Simulation summary

With r²SCAN+U, we obtain for SrFe4O7 (#176) a max. atomic moment of 3.95 Bohr magnetons, a magnetisation μ0M of 0.00 T and a FM stabilisation energy against the most favourable competing order of -282 meV per magnetic atom.
Calculations on Y2Pd9Cu (P4/mmm) with r²SCAN yield a V/N of 16 Å^3/atom.
With r²SCAN, we obtain for SnP2N4 (#35) a mean atoms-in-molecules (AIM) charge on Sn of 1.29 e, a mean atoms-in-molecules (AIM) charge on P of 3.65 e and a mean atoms-in-molecules (AIM) charge on N of -2.15 e.
In experiments on (NH4)2Mg3(HPO4)4·8H2O (P-1), the refractive index is 1.539 (hannayite, at 589 nm, greatest principal value). Calculations on (NH4)2Mg3(HPO4)4·8H2O (#2) with r²SCAN+rVV10 shifted to the HSE06 gap yield a n∞ of 1.52, a high-frequency relative permittivity of 2.33, a refractive index n (λ = 589 nm) of 1.53, a zero-frequency electronic birefringence Δn(0) of 0.025, a 589 nm birefringence of 0.025 and a reciprocal dispersive power of 89.
Calculations on N_O in AlSnSbO6 (#163) (at the chemical potential limit most favorable to the defect) with r²SCAN with HSE06 band edges (remark: further charges may be stable) yield a ΔEf(q = +3) with the Fermi energy at the VBM of 0.66 eV, a ΔEf(q = +2) with the Fermi energy at the VBM of 0.99 eV, a ΔEf(q = +1) with the Fermi energy at the VBM of 2.22 eV, a ΔEf(q = 0) with the Fermi energy at the VBM of 3.42 eV and a ΔEf(q = -1) with the Fermi energy at the VBM of 6.45 eV.
Calculations on Tl3Nd2DySe6 (#12) with r²SCAN+rVV10 (remark: 4f levels left out) yield an E above hull of 2 meV per atom, a ρ of 7.16 g/cm³ and an energy of formation including the spin-orbit interaction of -1.556 eV/atom.
With r²SCAN, we obtain for BaZnSbTe4 (#11) a net magnetic moment μ of 0.0 μ_B/atom.
Calculations on HfFe5 (Cmmm) with DFT-LDA (remark: doubtful: it includes the strain energy of another functional's geometry) yield an enthalpy of formation of 0.0 eV/atom.
With r²SCAN+U, we obtain for Ca2CoF6 (P21/c) an enthalpy of formation of -3.5 eV/atom.
With r²SCAN, we obtain for neutral Vac_Ta in TaMo2B2 (#127) (in the tantalum-rich limit) a formation enthalpy of 1.9 eV.
With r²SCAN, we obtain for a TaWIr6(10-10) slab (#187) (top layer 2 Ir, then TaIr) a WF of 5.1 eV.
With r²SCAN, we obtain for the Pt5Ga3/cadmium selenide (0001) interface an interfacial energy per unit area (γ_int) of 0.62 J/m^2.
Calculations on BaRu2Ge2B (#123) with r²SCAN yield an unscreened plasma frequency of 3.49 eV, a √⟨v_F²⟩ of 5.69 ×10⁵ m/s, a bulk resistivity × electron mean free path of 23.5 ×10⁻¹⁶ Ω m², a lowest plasma frequency ωp of 2.78 eV, a largest principal plasma frequency of 3.80 eV and a ρ0λ along the best axis of 19.9 ×10⁻¹⁶ Ω m².
Calculations on the C_i–F_i complex in Si with r²SCAN yield a binding energy for (C_i–F_i)^0 from C_i^1- + F_i^1+ (positive if bound) of 2.04 eV and a binding energy for (C_i–F_i)^1- from C_i^0 + F_i^1- (positive if bound) of 1.93 eV.
With r²SCAN, we obtain for BaAu5Ge2 (Immm) an interband contribution to ε2 at 3 eV of 11 and an interband contribution to ε2 at 5 eV of 6.9.
With r²SCAN, we obtain for CaPt7Bi2P2 (I4/mmm) a 5d-projected electron count per Pt site in the occupied bands of 9.0, a centre of gravity of the occupied Pt 5d states with respect to the Fermi energy of -3.43 eV, a 6s-projected electron count per Bi site in the occupied bands of 1.9, a centre of gravity of the occupied Bi 6s states with respect to the Fermi energy of -10.95 eV, a 6p-projected electron count per Bi site in the occupied bands of 3.0 and a centre of gravity of the occupied Bi 6p states with respect to the Fermi energy of -3.36 eV.
Calculations on the Ta_Zr–O_i complex in baddeleyite (ZrO2) with HSE (remark: Ta_Zr–O_i(-2) is lower with its parts further apart) yield a binding energy for Fermi energy at the conduction band edge (positive if bound) of 0.07 eV.
With r²SCAN, we obtain for Sc3Pt3CuGe2 (#189) an electric field gradient Vzz at Sc of -0.95 ×10²¹ V/m², an asymmetry parameter η of the Sc EFG tensor of 0.78, a magnitude of the Sc quadrupole coupling constant of 5.04 MHz, a highest nuclear quadrupole resonance frequency of scandium of 1.01 MHz, an electric field gradient Vzz at Cu of -4.95 ×10²¹ V/m² and an asymmetry parameter η of the Cu EFG tensor of 0.00.
Calculations on GaScIn2N4 (I4/mmm) (at 8 GPa) with r²SCAN+D3(BJ)-ATM+SOC yield a V/N of 11 Å^3/atom.
With r²SCAN, we obtain for NbPd2Pt4 (#12) an avg. Bader vol. (Nb) of 11.9 Å3, an avg. Bader vol. (Pd) of 14.6 Å3 and an avg. Bader vol. (Pt) of 16.6 Å3.
With r²SCAN, we obtain for 2H delafossite AuAlO2 (temp. 600 K) a 50% thermal conductivity accumulation frequency of 113 cm-1 and a 90% thermal conductivity accumulation frequency of 386 cm-1.
Calculations on BaRhRuO6 (#149) with r²SCAN yield a root-mean-square displacement of oxygen along the c axis at 298 K of 0.112 Å and an O RMS displacement ⊥ c at 298 K of 0.099 Å.
With SOGGA, we obtain for neutral Vac_Tl in Na2AgTlF6 (#146) (40 atoms per supercell, pure elements as reference) a formation enthalpy of 3.4 eV.
With r²SCAN, we obtain for Sc2CoCuSn2 (#156) a magnitude of the Cu quadrupole coupling constant of 1.99 MHz and a highest nuclear quadrupole resonance frequency of copper of 0.999 MHz.
Calculations on Y5TeS4 (C2/m) with r²SCAN yield an interband contribution to ε2 at 0.5 eV of 84, an interband contribution to ε2 at 0.75 eV of 33, an interband contribution to ε2 at 1 eV of 19, an interband contribution to ε2 at 1.25 eV of 9.8, an interband contribution to ε2 at 1.5 eV of 5.9 and an interband contribution to ε2 at 2 eV of 3.4.
With r²SCAN+rVV10 with HSE06 band edges, we obtain for a MgPd (100) (Pm-3m) contact to Si2CN4 (100) (Aea2) (remark: this method failed a lab check: a barrier's change between two metals on one substrate) an n-type barrier height of 3.31 eV and a p-type barrier height of 2.46 eV.
Calculations on RbBa2TaO5 (#71) ((010) plane strained biaxially by +1.6%) with G0W0+BSE yield a binding energy of the lowest Q = 0 exciton of 0.753 eV, an EX (lowest bright state) of 4.475 eV and an index of refraction at 589 nm (excitons included) of 2.076.
Calculations on SrBePF (#129) with HSE yield a computed E_gap of 2.0 eV.
Calculations on Li2CeAs2 (#164) with r²SCAN yield a m* of holes parallel to the (001) plane of 1.6 m₀ and a mh* (∥ c) of 1.5 m₀.
With r²SCAN, we obtain for Th(AsO4)F (C2/m) (at 300 K) a median mean free path of heat carriers of 20 nm and a median phonon group velocity (heat-carrying modes) of 2.5 km/s.
Calculations on HfTa3Mn4 (#123) with r²SCAN yield a N_5d(EF) of Hf in states/(eV·Hf atom) of 0.17, a N_5d(EF) of Ta in states/(eV·Ta atom) of 0.13 and a N_3d(EF) of Mn in states/(eV·Mn atom) of 0.83.
Calculations on La2NiSiI2 (#156) with r²SCAN+rVV10 yield an E above hull of 0.0 meV per atom, a cohesive energy of 4.80 eV/atom, a ρ of 5.67 g/cm³ and an energy of formation including the spin-orbit interaction of -1.275 eV/atom.